Simulation summary

Compound; Symmetry; Theory; Remark; Result
orthorhombic AgCuS; #62; r2SCAN + spin-orbit coupling; The undoped crystal's own electrons and holes change the coefficient by 10 μV/K or more up to 10¹⁸ per cm³ at 600 K and up to 10¹⁹ at 900 K, and the second set's often at heavier doping and lower temperature too. Those values, of which some even have their sign reversed, hang on the gap, and on giving electrons and holes the same relaxation time. r2SCAN usually makes a gap too narrow; "thermoelectric power of the undoped crystal parallel to the a axis at 300 K -986 μV/K; thermoelectric power of the undoped crystal parallel to the a axis at 600 K -687 μV/K; thermoelectric power of the undoped crystal parallel to the a axis at 900 K -532 μV/K; thermopower S (undoped, b direction, 300 K) 822 μV/K; thermopower S (undoped, b direction, 600 K) 238 μV/K; thermopower S (undoped, b direction, 900 K) 78 μV/K"
monoclinic Ba2SnSbP; #11; HSE06 + spin-orbit coupling; -; "undoped Seebeck coefficient along the third-best conducting direction at 300 K -155 μV/K; undoped Seebeck coefficient along the third-best conducting direction at 600 K -132 μV/K; undoped Seebeck coefficient along the third-best conducting direction at 900 K -127 μV/K"
HfP2; Pnma; r2SCAN + spin-orbit coupling; The undoped crystal's own electrons and holes change the coefficient by 10 μV/K or more up to 10²¹ per cm³ at 300 K, up to 10²¹ at 600 K and up to 10²¹ at 900 K, and the second set's often at heavier doping and lower temperature too. Those values, of which some even have their sign reversed, hang on the overlap, and on giving electrons and holes the same relaxation time. r2SCAN can close a real gap. HSE06 gives these bands no gap; "thermoelectric power of the undoped crystal parallel to the a axis at 300 K -20 μV/K; thermoelectric power of the undoped crystal parallel to the a axis at 600 K -38 μV/K; thermoelectric power of the undoped crystal parallel to the a axis at 900 K -51 μV/K; thermopower S (undoped, b direction, 300 K) 29 μV/K; thermopower S (undoped, b direction, 600 K) 40 μV/K; thermopower S (undoped, b direction, 900 K) 37 μV/K"
Ba2MgAs2; Cmc21; HSE06 + spin-orbit coupling; -; "thermoelectric power of the undoped crystal parallel to the a axis at 900 K -356 μV/K; thermopower S (undoped, b direction, 900 K) -59 μV/K; thermopower S (undoped, c direction, 900 K) -392 μV/K"
K2PtC2; P-3m1; r2SCAN + spin-orbit coupling; The undoped crystal's own electrons and holes change the coefficient by 10 μV/K or more up to 10¹⁸ per cm³ at 600 K and up to 10¹⁹ at 900 K, and the second set's often at heavier doping and lower temperature too. Those values hang on the gap, and on giving electrons and holes the same relaxation time. r2SCAN usually makes a gap too narrow. HSE06 gives these bands a gap of 1.32 eV; "Seebeck coefficient at zero doping and T = 600 K -97 μV/K; Seebeck coefficient at zero doping and T = 900 K -52 μV/K"
hexagonal Li2Sb; #190; r2SCAN + spin-orbit coupling; The undoped crystal's own electrons and holes change the coefficient by 10 μV/K or more up to 10²¹ per cm³ at 300 K, up to 10²¹ at 600 K and up to 10²¹ at 900 K, and the second set's often at heavier doping and lower temperature too. Those values, of which some even have their sign reversed, hang on the overlap, and on giving electrons and holes the same relaxation time. r2SCAN can close a real gap. HSE06 gives these bands no gap; "thermoelectric power of the undoped crystal parallel to the a axis at 300 K 37 μV/K; thermoelectric power of the undoped crystal parallel to the a axis at 600 K 71 μV/K; thermoelectric power of the undoped crystal parallel to the a axis at 900 K 97 μV/K; thermopower S (undoped, c direction, 300 K) 8 μV/K; thermopower S (undoped, c direction, 600 K) -2 μV/K; thermopower S (undoped, c direction, 900 K) -14 μV/K"
alpha-Hg2MoO4; -; r2SCAN + spin-orbit coupling; -; "Seebeck coefficient along the most conductive principal axis at 900 K without doping -805 μV/K; intrinsic S at T = 900 K along the principal axis with the second-largest σ 699 μV/K; undoped Seebeck coefficient along the third-best conducting direction at 900 K 132 μV/K"
TeS2; C2; r2SCAN + spin-orbit coupling; -; "Seebeck coefficient at zero doping and T = 600 K 388 μV/K; Seebeck coefficient at zero doping and T = 900 K 245 μV/K"
tetragonal AgCu2TaS4; #111; r2SCAN + spin-orbit coupling; -; Seebeck coefficient at zero doping and T = 900 K 235 μV/K
trigonal GeAs4Se7; #164; r2SCAN + spin-orbit coupling; The undoped crystal's own electrons and holes change the coefficient by 10 μV/K or more up to 10¹⁹ per cm³ at 600 K and up to 10²⁰ at 900 K, and the second set's often at heavier doping and lower temperature too. Those values, of which some even have their sign reversed, hang on the gap, and on giving electrons and holes the same relaxation time. r2SCAN usually makes a gap too narrow. HSE06 gives these bands a gap of 0.66 eV; "thermoelectric power of the undoped crystal parallel to the a axis at 300 K -358 μV/K; thermoelectric power of the undoped crystal parallel to the a axis at 600 K -154 μV/K; thermoelectric power of the undoped crystal parallel to the a axis at 900 K -100 μV/K"
monoclinic Ga3PTe3; #8; r2SCAN + spin-orbit coupling; The undoped crystal's own electrons and holes change the coefficient by 10 μV/K or more up to 10¹⁹ per cm³ at 300 K, up to 10²⁰ at 600 K and up to 10²⁰ at 900 K, and the second set's often at heavier doping and lower temperature too. Those values, of which some even have their sign reversed, hang on the gap, and on giving electrons and holes the same relaxation time. r2SCAN usually makes a gap too narrow. HSE06 gives these bands a gap of 0.38 eV; "Seebeck coefficient at zero doping and T = 300 K -58 μV/K; Seebeck coefficient at zero doping and T = 600 K -82 μV/K; Seebeck coefficient at zero doping and T = 900 K -88 μV/K"
rhombohedral BiSbTe2S; #160; HSE06 + spin-orbit coupling; -; "thermoelectric power of the undoped crystal parallel to the a axis at 900 K -60 μV/K; thermopower S (undoped, c direction, 900 K) 189 μV/K"
monoclinic Ag3SbS3; #14; r2SCAN + spin-orbit coupling; -; "Seebeck coefficient along the most conductive principal axis at 900 K without doping -398 μV/K; intrinsic S at T = 900 K along the principal axis with the second-largest σ -617 μV/K; undoped Seebeck coefficient along the third-best conducting direction at 900 K -430 μV/K"
hexagonal YAgSn; #186; HSE06 + spin-orbit coupling; -; "Seebeck coefficient at zero doping and T = 300 K -13 μV/K; Seebeck coefficient at zero doping and T = 600 K -23 μV/K; Seebeck coefficient at zero doping and T = 900 K -28 μV/K"
monoclinic Mg3HfTi2N6; #12; r2SCAN + spin-orbit coupling; The undoped crystal's own electrons and holes change the coefficient by 10 μV/K or more up to 10¹⁹ per cm³ at 900 K, and the second set's often at heavier doping and lower temperature too. Those values hang on the gap, and on giving electrons and holes the same relaxation time. r2SCAN usually makes a gap too narrow. HSE06 gives these bands a gap of 1.49 eV; "Seebeck coefficient at zero doping and T = 600 K -139 μV/K; Seebeck coefficient at zero doping and T = 900 K -108 μV/K"
tetragonal AgAlGeTe4; #82; HSE06 + spin-orbit coupling; -; "Seebeck coefficient at zero doping and T = 600 K -45 μV/K; Seebeck coefficient at zero doping and T = 900 K -52 μV/K"
orthorhombic Ba2MgBi2; #36; r2SCAN + spin-orbit coupling; The undoped crystal's own electrons and holes change the coefficient by 10 μV/K or more up to 10¹⁸ per cm³ at 600 K and up to 10¹⁹ at 900 K, and the second set's often at heavier doping and lower temperature too. Those values hang on the gap, and on giving electrons and holes the same relaxation time. r2SCAN usually makes a gap too narrow. HSE06 gives these bands a gap of 0.47 eV; "thermoelectric power of the undoped crystal parallel to the a axis at 600 K -106 μV/K; thermoelectric power of the undoped crystal parallel to the a axis at 900 K -107 μV/K; thermopower S (undoped, b direction, 600 K) 54 μV/K; thermopower S (undoped, b direction, 900 K) 107 μV/K"
beta-SnS; Cmcm; HSE06 + spin-orbit coupling; -; "thermoelectric power of the undoped crystal parallel to the a axis at 300 K 697 μV/K; thermoelectric power of the undoped crystal parallel to the a axis at 600 K 389 μV/K; thermoelectric power of the undoped crystal parallel to the a axis at 900 K 269 μV/K; thermopower S (undoped, b direction, 300 K) -844 μV/K; thermopower S (undoped, b direction, 600 K) -526 μV/K; thermopower S (undoped, b direction, 900 K) -417 μV/K"
orthorhombic HgCd2Te3; #36; r2SCAN + spin-orbit coupling; The undoped crystal's own electrons and holes change the coefficient by 10 μV/K or more up to 10¹⁸ per cm³ at 600 K and up to 10¹⁹ at 900 K, and the second set's often at heavier doping and lower temperature too. Those values, of which some even have their sign reversed, hang on the gap, and on giving electrons and holes the same relaxation time. r2SCAN usually makes a gap too narrow. HSE06 gives these bands a gap of 0.76 eV; "thermoelectric power of the undoped crystal parallel to the a axis at 300 K -573 μV/K; thermoelectric power of the undoped crystal parallel to the a axis at 600 K -299 μV/K; thermoelectric power of the undoped crystal parallel to the a axis at 900 K -201 μV/K; thermopower S (undoped, b direction, 300 K) -576 μV/K; thermopower S (undoped, b direction, 600 K) -300 μV/K; thermopower S (undoped, b direction, 900 K) -202 μV/K"
orthorhombic K2CuVSe4; #70; r2SCAN + spin-orbit coupling; The undoped crystal's own electrons and holes change the coefficient by 10 μV/K or more up to 10¹⁸ per cm³ at 900 K, and the second set's often at heavier doping and lower temperature too. Those values hang on the gap, and on giving electrons and holes the same relaxation time. r2SCAN usually makes a gap too narrow; "Seebeck coefficient at zero doping and T = 600 K 307 μV/K; Seebeck coefficient at zero doping and T = 900 K 276 μV/K"
Ba4YCuW2O12; P4/mmm; r2SCAN + spin-orbit coupling; The undoped crystal's own electrons and holes change the coefficient by 10 μV/K or more up to 10²⁰ per cm³ at 300 K, up to 10²¹ at 600 K and up to 10²¹ at 900 K, and the second set's often at heavier doping and lower temperature too. Those values, of which some even have their sign reversed, hang on the gap, and on giving electrons and holes the same relaxation time. r2SCAN usually makes a gap too narrow. HSE06 gives these bands a gap of 1.37 eV; "thermoelectric power of the undoped crystal parallel to the a axis at 300 K -95 μV/K; thermoelectric power of the undoped crystal parallel to the a axis at 600 K -78 μV/K; thermoelectric power of the undoped crystal parallel to the a axis at 900 K -75 μV/K; thermopower S (undoped, c direction, 300 K) 603 μV/K; thermopower S (undoped, c direction, 600 K) 444 μV/K; thermopower S (undoped, c direction, 900 K) 351 μV/K"
monoclinic ordered ZnTe0.5Se0.5; #8; r2SCAN + spin-orbit coupling; -; "Seebeck coefficient along the most conductive principal axis at 900 K without doping -301 μV/K; intrinsic S at T = 900 K along the principal axis with the second-largest σ -604 μV/K; undoped Seebeck coefficient along the third-best conducting direction at 900 K -700 μV/K"
orthorhombic GeTe; #62; HSE06 + spin-orbit coupling; -; "Seebeck coefficient at zero doping and T = 300 K -105 μV/K; Seebeck coefficient at zero doping and T = 600 K -75 μV/K; Seebeck coefficient at zero doping and T = 900 K -72 μV/K"
monoclinic BiInTe3; #11; HSE06 + spin-orbit coupling; -; "Seebeck coefficient at zero doping and T = 300 K -138 μV/K; Seebeck coefficient at zero doping and T = 600 K -104 μV/K; Seebeck coefficient at zero doping and T = 900 K -78 μV/K"
Bi2Ge3Te6; R3m; HSE06 + spin-orbit coupling; -; "Seebeck coefficient at zero doping and T = 300 K -11 μV/K; Seebeck coefficient at zero doping and T = 600 K -20 μV/K"
rhombohedral Sb2SeS2; #166; r2SCAN + spin-orbit coupling; The undoped crystal's own electrons and holes change the coefficient by 10 μV/K or more up to 10¹⁸ per cm³ at 600 K and up to 10¹⁹ at 900 K, and the second set's often at heavier doping and lower temperature too. Those values, of which some even have their sign reversed, hang on the gap, and on giving electrons and holes the same relaxation time. r2SCAN usually makes a gap too narrow. HSE06 gives these bands a gap of 0.76 eV; "thermoelectric power of the undoped crystal parallel to the a axis at 300 K -538 μV/K; thermoelectric power of the undoped crystal parallel to the a axis at 600 K -231 μV/K; thermoelectric power of the undoped crystal parallel to the a axis at 900 K -140 μV/K; thermopower S (undoped, c direction, 300 K) 909 μV/K; thermopower S (undoped, c direction, 600 K) 668 μV/K; thermopower S (undoped, c direction, 900 K) 516 μV/K"
Cu2Ga2TeSe3; C2; r2SCAN + spin-orbit coupling; The undoped crystal's own electrons and holes change the coefficient by 10 μV/K or more up to 10¹⁸ per cm³ at 600 K and up to 10¹⁹ at 900 K, and the second set's often at heavier doping and lower temperature too. Those values, of which some even have their sign reversed, hang on the gap, and on giving electrons and holes the same relaxation time. r2SCAN usually makes a gap too narrow. HSE06 gives these bands a gap of 1.22 eV; "Seebeck coefficient along the most conductive principal axis at 300 K without doping -613 μV/K; Seebeck coefficient along the most conductive principal axis at 600 K without doping -332 μV/K; Seebeck coefficient along the most conductive principal axis at 900 K without doping -219 μV/K; intrinsic S at T = 300 K along the principal axis with the second-largest σ -683 μV/K; intrinsic S at T = 600 K along the principal axis with the second-largest σ -335 μV/K; intrinsic S at T = 900 K along the principal axis with the second-largest σ -219 μV/K"
Cd3ZnTe4; P-43m; r2SCAN + spin-orbit coupling; -; "Seebeck coefficient at zero doping and T = 600 K -618 μV/K; Seebeck coefficient at zero doping and T = 900 K -401 μV/K"
AuInSnSe3; Cmcm; r2SCAN + spin-orbit coupling; The undoped crystal's own electrons and holes change the coefficient by 10 μV/K or more up to 10¹⁹ per cm³ at 600 K and up to 10¹⁹ at 900 K, and the second set's often at heavier doping and lower temperature too. Those values hang on the gap, and on giving electrons and holes the same relaxation time. r2SCAN usually makes a gap too narrow. HSE06 gives these bands a gap of 0.63 eV; "thermopower S (undoped, c direction, 300 K) -20 μV/K; thermopower S (undoped, c direction, 600 K) -68 μV/K; thermopower S (undoped, c direction, 900 K) -68 μV/K"
tetragonal CuIn3P2S2; #115; HSE06 + spin-orbit coupling; -; "Seebeck coefficient at zero doping and T = 600 K -653 μV/K; Seebeck coefficient at zero doping and T = 900 K -438 μV/K"
monoclinic Sc4GeTe4; #12; HSE06 + spin-orbit coupling; -; "Seebeck coefficient at zero doping and T = 300 K -21 μV/K; Seebeck coefficient at zero doping and T = 600 K -31 μV/K; Seebeck coefficient at zero doping and T = 900 K -34 μV/K"
AgZn2BO4; I-42m; r2SCAN + spin-orbit coupling; The undoped crystal's own electrons and holes change the coefficient by 10 μV/K or more up to 10¹⁹ per cm³ at 900 K, and the second set's often at heavier doping and lower temperature too. Those values hang on the gap, and on giving electrons and holes the same relaxation time. r2SCAN usually makes a gap too narrow. HSE06 gives these bands a gap of 2.09 eV; "thermoelectric power of the undoped crystal parallel to the a axis at 600 K -406 μV/K; thermoelectric power of the undoped crystal parallel to the a axis at 900 K -268 μV/K; thermopower S (undoped, c direction, 600 K) -733 μV/K; thermopower S (undoped, c direction, 900 K) -499 μV/K"